## cubic V₂WMn in No. 216
r2SCAN results
ε2^inter(0.5 eV): 62
ε2^inter(0.75 eV): 43
ε2^inter(1 eV): 38
ε2^inter(1.25 eV): 41
ε2^inter(1.5 eV): 35
ε2^inter(2 eV): 40

## orthorhombic CdGeAsP in No. 24, point defect Hᵢ, in the growth limit that most favours this defect
r2SCAN with HSE06 band edges results
defect formation energy ΔHD,q (q = +1, EF = EV): 0.69 eV
defect formation energy ΔHD,q (q = 0, EF = EV): 1.73 eV
defect formation energy ΔHD,q (q = -1, EF = EV): 2.86 eV